DFT results

Compound, Space group, Case, Method, Remark, Result
CaGa2.5Al1.5O7, C2/c, random solid solution, HSE, -, calculated fundamental gap including spin–orbit effects 4.91 eV; calculated bowing constant of the band gap 0.32 eV
Sr2ZnSbN, P2_1/m, -, HSE06+SOC, -, "relaxation-time-normalized electrical conductivity of the undoped crystal along its most conductive axis at 600 K 0.0014 ×10¹⁸ per Ω m s; relaxation-time-normalized electrical conductivity of the undoped crystal along its most conductive axis at 900 K 0.066 ×10¹⁸ per Ω m s; σ2/τ (undoped, 600 K) 0.00026 ×10¹⁸ per Ω m s; σ2/τ (undoped, 900 K) 0.011 ×10¹⁸ per Ω m s; lowest principal conductivity over scattering time at 600 K without doping 0.00017 ×10¹⁸ per Ω m s; lowest principal conductivity over scattering time at 900 K without doping 0.0070 ×10¹⁸ per Ω m s"
Lu2InGa2N5, I4mm, -, PET-OMAD-S (machine-learned potential), without LO-TO splitting, top zone-centre optical mode 711 1/cm
SrZrTeO6, P312, at a pressure of 9 GPa, HLE17, -, median of the optical transition energies 9.997 eV